Computed values

Pt2Co (space group Immm, #71) by r²SCAN-L -> cell volume (Z = 2) 85.99 Å³
W4Ag3 (space group Fmm2) by GGA-PBE -> cell volume 468.1 Å³, number of formula units Z 4, volume per atom 16.72 Å³
Zr8Mo (space group I4/mmm) by HSE -> cell volume (18 atoms) 401.2 Å³
Rh3Cr2 (space group I4/mmm, #139) by r²SCAN -> cell volume (Z = 2) 128.4 Å³
scandium(III) telluride (space group P21/m, #11) by HSE -> cell volume (10 atoms) 304.4 Å³
iron(III) fluoride (space group C2/m, #12) by r²SCAN+U -> cell volume 87.12 Å³, number of formula units Z 2, volume per atom 10.89 Å³
MnCoCa2O5 (space group Pnma, #62) by r²SCAN+U -> cell volume 436.7 Å³, number of atoms in the cell 36
Ga3AlN4 (space group P3m1) by GGA-PBEsol -> cell volume 89.19 Å³, number of formula units Z 1
VMnO4 (space group P21/c, #14) by r²SCAN -> cell volume (Z = 2) 114.5 Å³
IrNaCs2F6 (space group R-3m, #166) by r²SCAN+rVV10 -> cell volume (hexagonal axes, Z = 6) 1018 Å³
SrPtZn2Si (space group I4mm) by GGA-PBEsol -> cell volume 188.4 Å³, number of atoms in the cell 10, volume per atom 18.84 Å³
Al2GaInN4 (space group P3m1, #156) by PET-OMAD-S (machine-learned potential) -> cell volume 95.19 Å³, number of formula units Z 1
rhombohedral BaTiO3 (space group R3m) by RPBE -> cell volume (hexagonal axes) 209.5 Å³, number of atoms in the cell 15
orthorhombic lanthanum gallate (space group Pnma, #62) by GGA-PBE -> cell volume 244.6 Å³, number of atoms in the cell 20
CdSiN2 (space group I-42d) by r²SCAN -> cell volume 189.1 Å³, number of formula units Z 4
Hf4W (space group I4/m) by HSE -> cell volume 214.4 Å³, number of atoms in the cell 10
TcZrBa2O6 (space group Fm-3m, #225) by r²SCAN -> cell volume 558.8 Å³, number of formula units Z 4, volume per atom 13.97 Å³
gallium phosphide by GGA-PBEsol -> cell volume (8 atoms) 160.5 Å³
GaCdGd (space group P63/mmc, #194) by r²SCAN -> cell volume 136.1 Å³, number of formula units Z 2
Sn2Cu8S9 (space group P1, #1) by r²SCAN -> cell volume 351.7 Å³, number of atoms in the cell 19
rhodium by GFN1-xTB (tight binding) -> cell volume (4 atoms) 57.01 Å³, volume per atom 14.25 Å³
RhW4 (space group I4/m, #87) by SevenNet-l3i5 (machine-learned potential) -> cell volume 160.3 Å³, number of atoms in the cell 10, volume per atom 16.03 Å³
hafnium oxide (space group P21212, #18) by MACE-MPA-0 (machine-learned potential) -> cell volume 132.3 Å³, number of formula units Z 4
TlSr4NaN2 (space group R-3m, #166) by r²SCAN+rVV10 -> cell volume (hexagonal axes) 701.0 Å³, number of atoms in the cell 24